Calculated properties

| compound | symmetry | case | functional | result |
|---|---|---|---|---|
| In1 S4 Ta2 | P3m1, #156 | wavelength: 633, thickness: 10 | r2SCAN+rVV10 | chroma C* 14; share of sunlight that a flat surface absorbs 52 %; share of daylight that a film 10 nm thick passes 59 %; width of the hyperbolic range of photon energy 0.62 eV |
| C15 CaAl2 | - | wavelength: 250, thickness: 10 | DFT (PBEsol) | chroma C* 8; share of sunlight that a flat surface absorbs 33 %; transmittance of daylight through a film 10 nm thick 19 %; width of the hyperbolic range of photon energy 0.00 eV; contrast of the reflectance between polarisations at 250 nm 0 points |
| H4 Mg2 Ni1 Ti1 | P4/mmm, #123 | wavelength: 1064, thickness: 10 | DFT (PBEsol) | chroma C* 7; share of sunlight that a flat surface absorbs 42 %; transmittance of daylight through a film 10 nm thick 35 %; width of the hyperbolic range of photon energy 0.00 eV; contrast of the reflectance between polarisations at 1064 nm 4 points |
| Ge3 Ru2 Y3 | Cmcm, #63 | wavelength: 633, thickness: 10 | DFT (r2SCAN) | chroma C* 1; share of sunlight that a flat surface absorbs 51 %; transmittance of daylight through a film 10 nm thick 32 %; width of the hyperbolic range of photon energy 0.00 eV; contrast of the reflectance between polarisations at 633 nm 11 points |
| Ga6 Pd1 Pt2 | P-3m1, #164 | wavelength: 633, thickness: 10 | DFT (PBEsol) | chroma C* 23; share of sunlight that a flat surface absorbs 24 %; transmittance of daylight through a film 10 nm thick 45 %; width of the hyperbolic range of photon energy 0.00 eV; contrast of the reflectance between polarisations at 633 nm 1 points; mean absorption of a small sphere in water from 400 to 700 nm 24.7 μm² per μm³ |
| SrNiSb | P-6m2 | wavelength: 633, thickness: 10 | DFT (r2SCAN) | chroma C* 27; share of sunlight that a flat surface absorbs 53 %; transmittance of daylight through a film 10 nm thick 52 %; width of the hyperbolic range of photon energy 0.35 eV; contrast of the reflectance between polarisations at 633 nm 12 points |
| Mo2 Nb1 Si6 | Fmmm, #69 | wavelength: 2480, thickness: 10 | r2SCAN+rVV10 | chroma C* 4; share of sunlight that a flat surface absorbs 55 %; transmittance of daylight through a film 10 nm thick 21 %; width of the hyperbolic range of photon energy 0.00 eV; contrast of the reflectance between polarisations at 2480 nm 18 points |
| Ba5 Nb8 O18 | P4/mmm, #123 | - | DFT (r2SCAN) | chroma C* 16; lightness L* 54; redness a* 7; yellowness b* 14; least plasma energy over polarisations 1.28 eV; share of sunlight that a flat surface absorbs 57 % |
| Ca2 Hg2 Sr1 | I4/mmm, #139 | wavelength: 532, thickness: 10 | DFT (PBEsol) | chroma C* 1; share of sunlight that a flat surface absorbs 30 %; transmittance of daylight through a film 10 nm thick 44 %; width of the hyperbolic range of photon energy 0.00 eV; contrast of the reflectance between polarisations at 532 nm 1 points |
| C1 Lu2 Sn1 | P6_3/mmc, #194 | wavelength: 633, thickness: 10 | r2SCAN+rVV10 | chroma C* 6; share of sunlight that a flat surface absorbs 47 %; transmittance of daylight through a film 10 nm thick 36 %; width of the hyperbolic range of photon energy 0.61 eV; contrast of the reflectance between polarisations at 633 nm 31 points |
| CaZnC3 | P6/mmm | wavelength: 532, thickness: 10 | DFT (PBEsol) | chroma C* 2; share of sunlight that a flat surface absorbs 37 %; transmittance of daylight through a film 10 nm thick 48 %; width of the hyperbolic range of photon energy 0.78 eV; contrast of the reflectance between polarisations at 532 nm 39 points |
| GeNbS2 | P63/mmc | wavelength: 633, thickness: 10 | DFT (PBE) | chroma C* 4; share of sunlight that a flat surface absorbs 53 %; share of daylight that a film 10 nm thick passes 36 %; width of the hyperbolic range of photon energy 0.28 eV |
| 4Hb-tantalum(IV) selenide | - | wavelength: 633, thickness: 200 | DFT (r2SCAN) | chroma C* 8; share of sunlight that a flat surface absorbs 66 %; transmittance of daylight through a film 200 nm thick 1 %; width of the hyperbolic range of photon energy 0.28 eV; contrast of the reflectance between polarisations at 633 nm 3 points |
| Au1 Nb1 Ti2 | P4_2/mmc, #131 | wavelength: 633, thickness: 10 | DFT (r2SCAN) | chroma C* 6; share of sunlight that a flat surface absorbs 33 %; transmittance of daylight through a film 10 nm thick 19 %; width of the hyperbolic range of photon energy 0.00 eV; contrast of the reflectance between polarisations at 633 nm 1 points; mean absorption of a small sphere in water from 400 to 700 nm 14.6 μm² per μm³ |
| Mg2 Ni1 Pd1 | Fm-3m, #225 | wavelength: 633, thickness: 10 | DFT (PBEsol) | chroma C* 6; share of sunlight that a flat surface absorbs 30 %; transmittance of daylight through a film 10 nm thick 35 %; width of the hyperbolic range of photon energy 0.00 eV; contrast of the reflectance between polarisations at 633 nm 0 points; mean absorption of a small sphere in water from 400 to 700 nm 23.1 μm² per μm³ |
| In3TaSe2 | P-6m2 | wavelength: 633, thickness: 10 | DFT (PBEsol) | chroma C* 9; share of sunlight that a flat surface absorbs 29 %; transmittance of daylight through a film 10 nm thick 25 %; width of the hyperbolic range of photon energy 0.12 eV; contrast of the reflectance between polarisations at 633 nm 10 points |
| SrIr2Si2 | I4/mmm | wavelength: 800, thickness: 10 | DFT (PBE) | chroma C* 6; share of sunlight that a flat surface absorbs 50 %; transmittance of daylight through a film 10 nm thick 34 %; width of the hyperbolic range of photon energy 0.00 eV; contrast of the reflectance between polarisations at 800 nm 9 points |